r2SCAN+rVV10 gives Cs2Pt3S4 (Fmmm, no. 69) (remark: without LO-TO splitting) a top zone-centre optical mode of 392 cm⁻¹.
DFT (PBEsol) predicts that Ca2Ag3Ga (Cm, no. 8) (remark: without LO-TO splitting) has a top zone-centre optical mode of 194 cm⁻¹.
HSE06 hybrid DFT predicts that LaAuZnGa2 (I-4m2) (remark: without LO-TO splitting) has a top zone-centre optical mode of 224 cm⁻¹.
PET-OMat-S (machine-learned potential) gives Cu2CdSnSe3S (Cm, no. 8) (remark: without LO-TO splitting) a top zone-centre optical mode of 288 cm⁻¹.
DFT (PBEsol) predicts that K2AuSb (Cmcm, no. 63) (remark: without LO-TO splitting) has a top zone-centre optical mode of 183 cm⁻¹.
r2SCAN+U+rVV10 gives Rb4MnBr6 (R-3c) (remark: without LO-TO splitting) a top zone-centre optical mode of 155 cm⁻¹.
DFT (PBEsol) gives LaScS2 (P4/mmm, no. 123) (remark: without LO-TO splitting) a top zone-centre optical mode of 334 cm⁻¹.
HSE06 hybrid DFT gives Pb4CdSTe4 (R-3m, no. 166) (+1.6% equibiaxial strain in (0001)) (remark: without LO-TO splitting) a top zone-centre optical mode of 185 cm⁻¹.
SevenNet-l3i5 (machine-learned potential) gives Hf2WNi (P4/mmm) (remark: without LO-TO splitting) a top zone-centre optical mode of 151 cm⁻¹.
PBEsol+D3(BJ) gives Rb2AgAlI6 (Fm-3m) (remark: without LO-TO splitting) a top zone-centre optical mode of 251 cm⁻¹.
rVV10 predicts that C18H12N2O2 (C2, no. 5) (at 2 GPa) (remark: without LO-TO splitting) has a top zone-centre optical mode of 3182 cm⁻¹.
r2SCAN+U gives SrMg14VO16 (Pmmm) (remark: without LO-TO splitting) a top zone-centre optical mode of 721 cm⁻¹.